{"formula": "SrMg4O5", "sg": "Immm", "xc": "DFT-r2SCAN", "cell volume (20 atoms) [Å³]": 219.8, "volume per atom [Å³]": 10.99}
{"formula": "cubic Y6InSnC2", "sg": "Fm-3m", "xc": "r2SCAN+SOC", "cell volume [Å³]": 941.6, "number of atoms in the cell": 40}